compound & symmetry & method & volume [Å³/atom] \\
\hline
Co2 F8 Fe1 Na1 & Cmmm, #65 & r²SCAN+U & 12 \\